With DFT-r2SCAN, we obtain for AlGaN₃Y in P3m1 a lowest optical phonon at the zone centre (negative if imaginary) of 91.48 cm⁻¹ and a mean electronic relative permittivity of 7.385.
With SevenNet-l3i5 (machine-learned potential), we obtain for rock-salt hafnium nitride (+2% uniaxial strain along [001]) a lowest optical phonon at the zone centre (negative if imaginary) of 381.4 cm⁻¹.
Calculations on MgZnSe2 in P3m1 (+2% biaxial strain in the (0001) plane) with DFT-PBEsol yield a lowest optical phonon at the zone centre (negative if imaginary) of 50.22 cm⁻¹, a mean lattice thermal conductivity at 300 K of 9.421 W/(m K), a lattice thermal conductivity across the c axis at 300 K of 9.975 W/(m K), a lattice thermal conductivity along the c axis at 300 K of 8.315 W/(m K) and a mean lattice thermal conductivity at 300 K with a single isotope of each element of 9.915 W/(m K).
With DFT-r2SCAN, we obtain for Ba₂MoO₆Zn in Fm3̄m a lowest optical phonon at the zone centre (negative if imaginary) of 119.7 cm⁻¹, a mean electronic relative permittivity of 4.923, a long-wavelength refractive index (mean over directions) of 2.219 and a birefringence (extraordinary less ordinary index) of 0.000.